Calculated properties

At the r2SCAN level, orthorhombic VCr2CAs (space group Cmcm) shows a ρ of 6.61 g/cm^3, a decomposition energy ΔE_d (compound minus competing phases) of 143 meV/atom, a cohesive energy per atom of 4.69 eV atom⁻¹ and a DOS(E_F) of 0.47 per eV per atom.
At the PBEsol level, tetragonal LiSrAs (space group P4/nmm) (remark: doubtful) shows a low-frequency dielectric constant of 20.6.